First-principles data

| compound | space group | method | imaginary part of the dielectric constant due to interband transitions at 0.5 eV | imaginary part of the dielectric constant due to interband transitions at 0.75 eV | imaginary part of the dielectric constant due to interband transitions at 1 eV | imaginary part of the dielectric constant due to interband transitions at 1.25 eV | imaginary part of the dielectric constant due to interband transitions at 1.5 eV | imaginary part of the dielectric constant due to interband transitions at 2 eV |
|---|---|---|---|---|---|---|---|---|
| SrRhBN | P4/nmm | r2SCAN | 6.8 | 12 | 12 | 7.2 | 7.6 | 8.2 |
| SrLaCuSi3 | Fmmm | r2SCAN | 20 | 17 | 13 | 14 | 15 | 16 |
| Y3Pd7Ge2 | I4/mmm | r2SCAN | 35 | 28 | 21 | 21 | 23 | 22 |
| LaAg2Ga2 | I4/mmm | r2SCAN | 37 | 35 | 28 | 17 | 13 | 12 |